LiMgAuS₂ (Pccm) by r2SCAN → V_zz at the Li nucleus -0.051 ×10²¹ V/m², electric field gradient asymmetry η at the lithium nucleus 0.83, magnitude of the Li quadrupole coupling constant 0.050 MHz, frequency of the uppermost Li NQR line 0.028 MHz, V_zz at the Mg nucleus 1.06 ×10²¹ V/m², electric field gradient asymmetry η at the magnesium nucleus 0.49
C₁₄H₂₆MgO₂₀S₂ (P1̄) by r2SCAN+rVV10 → V_zz at the Mg nucleus 0.26 ×10²¹ V/m², electric field gradient asymmetry η at the magnesium nucleus 0.71, magnitude of the Mg quadrupole coupling constant 1.23 MHz, frequency of the uppermost Mg NQR line 0.340 MHz, V_zz at the S nucleus -2.15 ×10²¹ V/m², electric field gradient asymmetry η at the sulfur nucleus 0.68
ZrPd₄Zn₂Ga (P4/mmm) by r2SCAN → V_zz at the Zr nucleus 4.60 ×10²¹ V/m², electric field gradient asymmetry η at the zirconium nucleus 0.00, magnitude of the Zr quadrupole coupling constant 19.6 MHz, frequency of the uppermost Zr NQR line 5.87 MHz, V_zz at the Pd nucleus 6.49 ×10²¹ V/m², electric field gradient asymmetry η at the palladium nucleus 0.09
Li3Ce3MnSe8 (R-3m) by r2SCAN → V_zz at the Li nucleus 0.03 ×10²¹ V/m², V_zz at the Mn nucleus -0.45 ×10²¹ V/m², electric field gradient asymmetry η at the manganese nucleus 0.00, magnitude of the Mn quadrupole coupling constant 3.61 MHz, frequency of the uppermost Mn NQR line 1.08 MHz
GeTeSe (Pmm2) by r2SCAN+rVV10 → V_zz at the Ge nucleus 0.52 ×10²¹ V/m², electric field gradient asymmetry η at the germanium nucleus 0.08, magnitude of the Ge quadrupole coupling constant 2.44 MHz, frequency of the uppermost Ge NQR line 0.407 MHz, V_zz at the Te nucleus -53.3 ×10²¹ V/m², electric field gradient asymmetry η at the tellurium nucleus 0.28
LiMnVO₄ (Cmcm) by r2SCAN+U → V_zz at the Li nucleus -0.171 ×10²¹ V/m², electric field gradient asymmetry η at the lithium nucleus 0.05, magnitude of the Li quadrupole coupling constant 0.166 MHz, frequency of the uppermost Li NQR line 0.083 MHz, V_zz at the Mn nucleus -1.75 ×10²¹ V/m², electric field gradient asymmetry η at the manganese nucleus 0.39
LaCoB₃O₇ (Cmme) by r2SCAN+U → V_zz at the La nucleus -16.2 ×10²¹ V/m², electric field gradient asymmetry η at the lanthanum nucleus 0.81, magnitude of the La quadrupole coupling constant 80.8 MHz, frequency of the uppermost La NQR line 16.1 MHz, V_zz at the Co nucleus -10.2 ×10²¹ V/m², electric field gradient asymmetry η at the cobalt nucleus 0.90
delta-GeS₂ (I4₁/acd) by r2SCAN+rVV10 → V_zz at the Ge nucleus 1.12 ×10²¹ V/m², electric field gradient asymmetry η at the germanium nucleus 0.69, magnitude of the Ge quadrupole coupling constant 5.33 MHz, frequency of the uppermost Ge NQR line 0.853 MHz